Calculated properties

Q: What does r2SCAN give for MoAuB2 [P3m1, #156]?
A: The net moment is 0.00 μB/formula unit.

Task: estimate the r2SCAN result for KTi20O8N16 [P-3m1, #164].
Answer: net moment 0.00 μB/formula unit

Task: estimate the HSE06 result for Ra2AcNbO6 [I4/m, #87].
Answer: net moment 0.00 μB/formula unit

Task: estimate the r²SCAN+rVV10 result for RbTlGeTe4 [I-4, #82].
Answer: net moment 0.00 μB/formula unit

Q: What does r²SCAN+rVV10 give for NiTa2F12 [P-1, #2]?
A: The net moment is 2.00 μB/formula unit.

Task: estimate the r2SCAN result for ZnTaO3 [P-1, #2].
Answer: net moment 0.00 μB/formula unit

Q: What does r²SCAN+U give for MgCo4O8 [C2/m]?
A: The net moment is 0.00 μB/formula unit.

Task: estimate the HSE06 result for LiTiSiO4 [Pnma, #62] (remark: the magnetic order is undecided).
Answer: net moment 0.00 μB/formula unit

Task: estimate the r2SCAN result for La(SeO3)F [P2_1/c, #14].
Answer: net moment 0.00 μB/formula unit

Task: estimate the PBEsol result for Cr3Fe2Co2 [Cm] (remark: another spin order may be lower).
Answer: net moment 6.70 μB/formula unit

Q: What does r²SCAN+rVV10 give for SrY3HfN5 [P2_1/m, #11]?
A: The net moment is 0.00 μB/formula unit.

Task: estimate the r²SCAN+rVV10 result for DyScS3 [Pnma, #62] (remark: 4f moments left out).
Answer: net moment 0.00 μB/formula unit

Q: What does r²SCAN+rVV10 give for tetradymite-type Bi2Te2Se?
A: The net moment is 0.00 μB/formula unit.

Task: estimate the PW91 result for MnSb [Cmcm, #63].
Answer: net moment 0.00 μB/formula unit

Q: What does r2SCAN give for ZrH3 [R-3c]?
A: The net moment is 0.00 μB/formula unit.

Q: What does r²SCAN+rVV10 give for BaPbBi2 [P4/mmm, #123]?
A: The net moment is 0.00 μB/formula unit.

Task: estimate the r2SCAN result for Zr7MnPt8Sn8 [F-43m, #216].
Answer: net moment 3.06 μB/formula unit

Task: estimate the r2SCAN result for LaNiSn [Pnma, #62].
Answer: net moment 0.00 μB/formula unit

Q: What does r²SCAN0 give for tetragonal Mn2Sb?
A: The net moment is 0.9 μB/formula unit.

Q: What does r2SCAN give for Bi2GeTeO8 [I-4, #82]?
A: The net moment is 0.00 μB/formula unit.

Task: estimate the PBEsol result for rock-salt NbC [Fm-3m].
Answer: net moment 0.00 μB/formula unit

Task: estimate the PBE result for CrI2 [Pmmn, #59].
Answer: net moment 0.00 μB/formula unit

Task: estimate the r2SCAN result for CoRh2Se4 [C2/m].
Answer: net moment 0.00 μB/formula unit

Task: estimate the r2SCAN result for Y4PdZn [F-43m].
Answer: net moment 0.00 μB/formula unit